First-principles data

| Compound | Symmetry | Functional | E<sub>hull</sub> [meV/atom] | Cohesive energy (E<sub>coh</sub>) [eV/atom] | DOS at the Fermi level [per eV per atom] | Bare Sommerfeld coefficient [mJ/(mol K²)] | Calculated density [g/cc] | Spin-orbit-corrected formation energy per atom [eV/atom] |
|---|---|---|---|---|---|---|---|---|
| Cu<sub>2</sub>Pd<sub>9</sub>Hf | No. 123 | r²SCAN | 38 | 4.59 | 0.79 | 22.4 | 11.85 | -0.335 |